DFT results

With HSE06, we obtain for Pd12TeSeS2 (space group Imm2) a unit cell volume of 526.0 Å³ and a number of atoms in the cell of 32.
With r2SCAN, we obtain for IrBS3 (space group C2/c) a unit cell volume of 604.4 Å³ and a number of formula units Z of 8.
With r2SCAN, we obtain for BiSn5Sb4 (space group I4/mmm) a unit cell volume (20 atoms) of 587.5 Å³.
Calculations on AlGaP2 (space group P3m1) with PBEsol yield a unit cell volume of 81.18 Å³ and a number of formula units Z of 1.
Calculations on Co2CuFeLa4Ge8 (space group Cm) with r2SCAN yield a unit cell volume of 623.2 Å³, a number of formula units Z of 2 and a volume per atom of 19.47 Å³.
Calculations on Ga3InAs2Sb2 (space group Pmm2) with LDA yield a unit cell volume of 212.6 Å³ and a number of formula units Z of 1.
Calculations on In3TePS (space group P3m1) with rev-vdW-DF2 yield a unit cell volume (Z = 1) of 145.6 Å³.
With PET-OMat-S (machine-learned potential), we obtain for Sr4Pt (space group P2/m) a unit cell volume of 230.9 Å³ and a number of atoms in the cell of 5.